DFT results

- PbGeTe2 (Pm): r2SCAN+rVV10 volume of the unit cell (4 atoms) 128.0 Å³
- PuB₃F₁₂ (P6₃/m, hexagonal): r2SCAN+U volume of the conventional unit cell (32 atoms) 411.2 Å³
- demicheleite-(Cl) (BiSCl): PET-MAD-S 1.6+D3(BJ) (machine-learned potential) volume of the unit cell (Z = 4) 309.0 Å³
- Sn2TaSe4Te2 (C2/m): rVV10 volume of the conventional unit cell 510.1 Å³, number of atoms in the cell 18
- Au₈SF₆ (R3̄, rhombohedral): TM cell volume V (hexagonal axes, 45 atoms) 713.3 Å³
- Mo₂VNb (Fm3̄m, cubic): MACE-MPA-0 (machine-learned potential) cell volume (Z = 4) 253.6 Å³, volume per atom 15.85 Å³
- PbAl2TiO6 (I-42m): r²SCAN unit cell volume 201.8 Å³, number of atoms in the cell 20
- BiBa₂Li₂P (P6̄m2, hexagonal): r2SCAN+rVV10 volume of the unit cell 174.7 Å³, number of atoms in the cell 6
- Cu₃Ni₂La₃ (Cmcm, orthorhombic): r²SCAN unit-cell volume 668.5 Å³, number of atoms in the cell 32
- NiPtRhW (I4̄m2, tetragonal): GGA-PBEsol conventional cell volume (8 atoms) 108.3 Å³, volume per atom 13.53 Å³
- Hg2SO4 (P2/c): HSE06+D3 unit-cell volume (14 atoms) 235.3 Å³
- Sn2SI2 (C2/m): HSEsol cell volume V 704.4 Å³, number of atoms in the cell 20
- Ti3TaC2N2 (R-3m): GFN1-xTB (tight binding) volume of the conventional unit cell (hexagonal axes, Z = 3) 219.2 Å³
- Ti3Ta2Pt4Cu (P4mm): GGA-PBE conventional cell volume (10 atoms) 156.7 Å³
- AlIrV₆ (Amm2, orthorhombic): r²SCAN volume of the unit cell (16 atoms) 214.7 Å³
- CsAlC₂O₆ (R3̄m, rhombohedral): HSE unit cell volume (hexagonal axes, Z = 3) 396.6 Å³, volume per atom 13.22 Å³